DFT results

compound; symmetry; case; functional; remark; formation energy (EF = Eg/2) [eV]
LaBi3Se6; P2_1/m, No. 11; lanthanum-site vacancy (VLa), under the most favorable growth conditions for the defect; r²SCAN+rVV10 with HSE06 band edges; -; 1.23
Ba2CaC6O6N6; R-3, No. 148; lanthanum on the barium site (LaBa), equilibrated with the crystal's decomposition phases; r²SCAN with HSE06 band edges; further charges may be stable; 0.52
CaHfS3; Pnma; Hf vacancy, in the growth that favours it most; r²SCAN with HSE06 band edges; further charges may be stable; 2.33
ordered CdSe0.5S0.5; P-4m2, No. 115; sulfur-on-cadmium antisite defect (SCd), under the most favorable growth conditions for the defect; r²SCAN+rVV10 with HSE06 band edges; -; 2.08
pre-perovskite PbTiO3; -; titanium-site vacancy (VTi), under the most favorable growth conditions for the defect; r²SCAN with HSE06 band edges; -; 2.69
Mg2CdSe3; Cc, No. 9; cadmium-on-selenium antisite defect (CdSe), 4a site (0.37, 0.09, 0.12), most favorable growth conditions for the defect; r²SCAN+rVV10 with HSE06 band edges; -; 2.41
AcBi3S6; P2_1/m, No. 11; actinium-site vacancy (VAc), under the most favorable growth conditions for the defect; r²SCAN+rVV10 with HSE06 band edges; further charges may be stable; 1.60
K2AuP; Cmcm, No. 63; thulium on the gold site (TmAu), under the most favorable growth conditions for the defect; r²SCAN+rVV10 with HSE06 band edges; -; 2.61
Ba2InO3F; P4/nmm, No. 129; tin on the indium site (SnIn), under the most favorable growth conditions for the defect; r²SCAN with HSE06 band edges; -; -0.02
K3B6O10Br; R3m; Be on B's site, site 9b at 0.25 0.75 0.34, in the growth that favours it most; r²SCAN with HSE06 band edges; further charges may be stable; -0.50
α-ZrI2; -; hydrogen interstitial (H_i), under the most favorable growth conditions for the defect; r²SCAN+rVV10 with HSE06 band edges; -; 0.56
AgBiS2; R-3m, No. 166; hydrogen interstitial (H_i), under the most favorable growth conditions for the defect; r²SCAN with HSE06 band edges; -; 1.29
zinc-blende BeS; F-43m, No. 216; gallium on the beryllium site (GaBe), under the most favorable growth conditions for the defect; r²SCAN with HSE06 band edges; further charges may be stable; 0.46
MnAlSi; I4mm; Al vacancy, in the growth that favours it most; r²SCAN with HSE06 band edges; -; 2.30
Ag2CdGeTe3Se; Cm, No. 8; fluorine on the tellurium site (FTe), 4b lattice site, (x, y, z) = (0.12, 0.23, 0.73), growth limit where this defect forms most easily; r²SCAN+rVV10 with HSE06 band edges; -; 1.35
grossular garnet Ca3Al2Si3O12; -; praseodymium on the calcium site (PrCa), under the most favorable growth conditions for the defect; r²SCAN with HSE06 band edges; -; -0.26
cubic Na2S; -; sodium-site vacancy (VNa), under the most favorable growth conditions for the defect; r²SCAN with HSE06 band edges; further charges may be stable; 0.61
Mg2PN3; Cmc2_1, No. 36; sulfur on the nitrogen site (SN), 8b lattice site, (x, y, z) = (0.14, 0.2, 0.55), growth limit where this defect forms most easily; r²SCAN with HSE06 band edges; -; 2.96
Cd4ZnS5; R3m; interstitial S, in the growth that favours it most; r²SCAN with HSE06 band edges; -; 1.04
CaGaO(BO3); Ccc2, No. 37; gallium-on-calcium antisite defect (GaCa), under the most favorable growth conditions for the defect; r²SCAN with HSE06 band edges; -; 0.93
pyrite-type PtN2; -; carbon on the nitrogen site (CN), equilibrated with the crystal's decomposition phases; r²SCAN with HSE06 band edges; -; 0.19
Ba4TiN4; P-1, No. 2; hydrogen interstitial (H_i), equilibrated with the crystal's decomposition phases; r²SCAN with HSE06 band edges; -; 0.28
Ag2HgGeTe3Se; Cm, No. 8; selenium-site vacancy (VSe), under the most favorable growth conditions for the defect; r²SCAN+rVV10 with HSE06 band edges; further charges may be stable; 1.26
SiC; P3m1, No. 156; phosphorus on the carbon site (PC), 1a site (0, 0, 0.55), most favorable growth conditions for the defect; r²SCAN with HSE06 band edges; -; 1.23